We ran hybrid DFT (HSE06) on TaV2SiC4 (P3m1, #156) and found that its volume of the unit cell (Z = 1) is 92.77 Å³.
When Sr2VO(PO4)2 (Cc, #9) is calculated with DFT (r2SCAN), the volume of the unit cell (56 atoms) is 674.2 Å³.
We ran PET-OMat-S (machine-learned potential) on VTaO4 (P2_1/c, #14) and found that its volume of the unit cell (Z = 2) is 138.9 Å³.
When Cd4ZnSeS4 (Cm) is calculated with PW91, the volume of the unit cell is 514.8 Å³ and the number of atoms in the cell is 20.
When LuCu4Al8 (I4/mmm) is calculated with DFT (PBE), the volume of the unit cell is 396.1 Å³ and the number of formula units Z is 2.
When MgZrTa (Cmme) is calculated with DFT (r2SCAN), the volume of the unit cell (Z = 4) is 250.6 Å³.
When Rb2PtSnSe4 (I4/mcm) is calculated with r2SCAN+rVV10, the volume of the unit cell (Z = 4) is 928.3 Å³.
We ran r2SCAN+U on RbCuO2 (Cmcm) and found that its volume of the unit cell (Z = 4) is 310.6 Å³.
We ran DFT (PBEsol) on LaRhO3 (Pnma, #62) and found that its volume of the unit cell is 245.2 Å³ and its number of atoms in the cell is 20.
We ran r2SCAN+rVV10 on TlCaNdCl6 (P-31c, #163) and found that its volume of the unit cell is 577.4 Å³, its number of formula units Z is 2 and its volume per atom is 32.08 Å³.
When TiNb2Mo4Ag (C2/m) is calculated with DFT (r2SCAN), the volume of the unit cell is 261.9 Å³, the number of formula units Z is 2 and the volume per atom is 16.37 Å³.
When MgS (P4_2/mnm, #136) is calculated with PET-MAD-S 1.6+D3(BJ) (machine-learned potential), the volume of the unit cell is 186.5 Å³ and the number of atoms in the cell is 8.